Calculated properties

GeHf₂O₈Zr (I4̄) | PBEsol | unit cell volume 258.5 Å³ | number of atoms in the cell 24
Cs3Fe2Ti2O8 (P-4) | PBE | unit cell volume (Z = 1) 308.9 Å³
AsCl₂Rb₅S₄ (Amm2) | r²SCAN+rVV10 | unit cell volume 815.8 Å³ | number of formula units Z 2
MnRuScSi₂ (I4̄m2) | PET-OMat-S (machine-learned potential) | unit cell volume (Z = 2) 154.3 Å³ | volume per atom 15.43 Å³
CaCdN₄Si₂ (I4̄) | r2SCAN | unit cell volume (16 atoms) 191.1 Å³
AcCsI₄ (P2/c) | PBE | unit cell volume (12 atoms) 736.3 Å³
Sr2Ca2Ru4SiGe3 (I4mm) | HSE06 | unit cell volume 525.6 Å³ | number of formula units Z 2 | volume per atom 21.90 Å³
ordered In₀.₂Ga₀.₈P₀.₈Sb₀.₂ (R3m) | LDA | unit cell volume (hexagonal axes, 30 atoms) 674.1 Å³
Co₃Fe₅ (P4/mbm) | r2SCAN | unit cell volume (Z = 4) 364.5 Å³
BaCO3 (R32) | r2SCAN | unit cell volume (hexagonal axes) 254.8 Å³ | number of formula units Z 3 | volume per atom 16.99 Å³
Zr12Ta5C16O2 (P-3m1) | r2SCAN | unit cell volume 432.9 Å³ | number of atoms in the cell 35
Pb₄SSe₄Sn (C2/m) | PBEsol | unit cell volume 548.3 Å³ | number of formula units Z 2 | volume per atom 27.41 Å³
F₂O₉Pb₂Ti₄ (C2/m) | PET-OMAD-S (machine-learned potential) | unit cell volume (34 atoms) 418.6 Å³
SnZn4Se5 (I-4m2) | PBEsol | unit cell volume 494.9 Å³ | number of formula units Z 2 | volume per atom 24.75 Å³
Na₈O₁₀SeTe (P1) | MACE-MPA-0 (machine-learned potential) | unit cell volume 253.3 Å³ | number of formula units Z 1
ordered In₀.₅Al₀.₅P (P4̄m2) | r2SCAN | unit cell volume 91.64 Å³ | number of atoms in the cell 4 | volume per atom 22.91 Å³